With HSE06 hybrid DFT, we obtain for orthorhombic Ni1 Ru1 W2 [Pmm2, no. 25] a volume of the conventional unit cell of 55.33 Å³, a number of formula units Z of 1 and a volume per atom of 13.83 Å³.
Calculations on hexagonal ordered CaS0.5Se0.5 [P-6m2, no. 187] with r2SCAN meta-GGA yield a volume of the conventional unit cell of 120.0 Å³ and a number of atoms in the cell of 4.
With HSE06 hybrid DFT, we obtain for Mg3CdZnS3Se2 [Cm] a volume of the conventional unit cell of 479.9 Å³, a number of formula units Z of 2 and a volume per atom of 23.99 Å³.
Calculations on HgZn2SeTe2 [Imm2] with HSE06 hybrid DFT yield a volume of the conventional unit cell of 348.3 Å³ and a number of formula units Z of 2.